{"formula": "orthorhombic TiWCo5RuAl4", "sg": "No. 47", "xc": "PBEsol+DMFT", "electronic heat capacity coefficient γ [mJ/(mol K²)]": 42.18}
{"formula": "La3Co2N6", "sg": "I4/mmm", "xc": "PBEsol+DMFT", "electronic heat capacity coefficient γ [mJ/(mol K²)]": 21.42}
{"formula": "cubic NiV", "sg": "No. 221", "case": "in the MoV lattice", "xc": "PBEsol+DMFT", "electronic heat capacity coefficient γ [mJ/(mol K²)]": 31.98}
{"formula": "orthorhombic NiZn2Al", "sg": "No. 59", "xc": "r²SCAN", "energy above hull [meV/atom]": 100, "cohesive energy [eV/atom]": 3.05, "states at Fermi level [per eV per atom]": 0.28, "unenhanced Sommerfeld coefficient [mJ/(mol K²)]": 2.68, "density [g/cm³]": 7.03}